First-principles data

- Mg2SrSb2 (P-3m1): Boltzmann equation in r2SCAN+rVV10 mean lattice thermal conductivity in r2SCAN with dispersion forces at 300 K 8.11 W/(m K)
- spinel Sc2CdSe4: HSE06+D3 computed band gap 1.31 eV
- NbPO5 (P4/nmm): BLYP mean electron effective mass 1.79 m_e
- HfZrCN (P4/mmm): PBEsol formation energy -1.48 eV/atom